We ran r²SCAN with HSE06 band edges on S vacancy in wurtzite ZnS [P63mc] (in the growth that favours it most) (remark: further charges may be stable) and found that its formation energy with Fermi level in mid gap is 2.08 eV.
We ran r²SCAN with HSE06 band edges on Fe_{Bi} in high-temperature monoclinic bismuth(III) phosphate (growth conditions most conducive to defect formation) and found that its formation energy with Fermi level in mid gap is 1.55 eV.